monoclinic C12H15Cl2O4P (P2_1); r2SCAN+rVV10; distance to the next valence band 0.00 eV
tetragonal PdRh2Nb3 (P4/mmm); DFT (r2SCAN); electrons per atom (filled shells, Nb 4d) 4.1; band centre from the Fermi level (filled shells, Nb 4d) -2.37 eV; electrons per atom (filled shells, Rh 4d) 8.2; band centre from the Fermi level (filled shells, Rh 4d) -3.01 eV; electrons per atom (filled shells, Pd 4d) 9.2; band centre from the Fermi level (filled shells, Pd 4d) -3.70 eV
ScPdSb(100)/MgO(100) heterointerface; r2SCAN+rVV10 with HSE06 band edges; valence offset (film less substrate) 3.43 eV; conduction offset (film less substrate) -2.87 eV
orthorhombic Al4Cu2LaSi (Pmm2); DFT (r2SCAN); states at the Fermi level per eV per atom of its element (La 5d) 0.34; states at the Fermi level per eV per atom of its element (La 4f) 0.063; states at the Fermi level per eV per atom of its element (Cu 3d) 0.064; states at the Fermi level per eV per atom of its element (Al 3p) 0.15; states at the Fermi level per eV per atom of its element (Si 3p) 0.21
rhombohedral BiPb2I (R-3m); hybrid DFT (HSE06); calculated band gap with spin-orbit coupling 0.00 eV
Cs2TeCl4I2 (I4/m); SevenNet-0+D3(BJ) (machine-learned potential) (remark: doubtful: it relaxed to a cell whose proportions differ from the given one's by over 8%); shear modulus (Hill average) 1.43 GPa; Young's modulus (Hill average) 4.12 GPa; elastic constant C11 12.76 GPa; elastic constant C12 10.07 GPa; elastic constant C13 9.88 GPa; elastic constant C33 16.93 GPa
2H-WSe2 (P6_3/mmc), shear strain of +2.4% between the [11-20] and [1-100] directions; rVV10; lowest optical phonon at the zone centre (negative if imaginary) 20.23 cm⁻¹
tetragonal Ni5FeP (P4/mmm); DFT (r2SCAN); volume 11.2 Å³/atom
Hf3Cu2Au (P4mm); DFT (r2SCAN); elastic constant (C11) 187 GPa; elastic constant (C12) 109 GPa; elastic constant (C13) 119 GPa; elastic constant (C33) 188 GPa; elastic constant (C44) 67.8 GPa; elastic constant (C66) 70.6 GPa
orthorhombic Ag4LaSr (Immm); DFT (r2SCAN); formation energy -0.27 eV/atom
hexagonal ScInO3(11-20) surface (P6_3/mmc), 3.4 Å thick; DFT (PBEsol); calculated band gap 2.49 eV
CsUAuTe3 (Cmcm); v2-sregTM; density of states within about 0.4 eV of the Fermi level 0.435 states/eV per atom; spin polarisation near the Fermi level 95.20 %; largest spin moment on one atom 2.179 μB
monoclinic NbCuO3 (C2/m), interstitial H; r2SCAN with HSE06 band edges; transition level above valence band (+1/0) 1.74 eV; transition level below conduction band (+1/0) 0.47 eV
monoclinic HfAuKTe3 (P2_1/m); r2SCAN+rVV10; energy above hull 0.0 meV/atom; cohesive energy 4.03 eV/atom; density 7.41 g/cm³; formation energy with spin-orbit coupling -0.862 eV/atom
rhombohedral NbS2 (R-3m), [11-20] axis strained uniaxially by -3%; rev-vdW-DF2; volume 19.4 Å³/atom
monoclinic Au2KCs3AsP (Pm); DFT (PBEsol) (remark: doubtful); mean electronic relative permittivity 7.478; long-wavelength refractive index (mean over directions) 2.735